{"formula": "3R-MoS2", "sg": "R3m", "xc": "PET-OMAD-S+D3(BJ) (machine-learned potential)", "unit cell volume (hexagonal axes, 9 atoms) [Å³]": 145.5}
{"formula": "barium ruthenium rhodium phosphide (BaRuRhP2)", "sg": "I-4m2", "xc": "r2SCAN-L", "unit-cell volume [Å³]": 200.3, "number of atoms in the cell": 10, "volume per atom [Å³]": 20.03}